Simulation summary

r2SCAN predicts that tetragonal GaPd₄La₂Sb₃ in No. 115 (remark: metallic, and in good metals electrons carry most of the heat) has a longitudinal sound speed of 4.09 km/s, a transverse sound speed of 1.88 km/s, a mean sound speed of 2.12 km/s, a Debye temperature of 225 K and a minimum lattice thermal conductivity of 0.56 W/(m K).